Computed values

Within r²SCAN+rVV10, alpha-Hf(HPO4)2·H2O is found to have a F_vib(50 K) of 145 meV atom⁻¹, a F_vib(100 K) of 144 meV atom⁻¹, a F_vib(200 K) of 137 meV atom⁻¹, a F_vib(298 K) of 124 meV atom⁻¹, a F_vib(600 K) of 58 meV atom⁻¹ and a F_vib(1000 K) of -76 meV atom⁻¹.
Within r2SCAN, ZrBa3F10 (Cmcm, no. 63) is found to have a F_vib(50 K) of 42 meV atom⁻¹, a F_vib(100 K) of 39 meV atom⁻¹, a F_vib(200 K) of 24 meV atom⁻¹, a F_vib(298 K) of -1 meV atom⁻¹, a F_vib(600 K) of -119 meV atom⁻¹ and a F_vib(1000 K) of -333 meV atom⁻¹.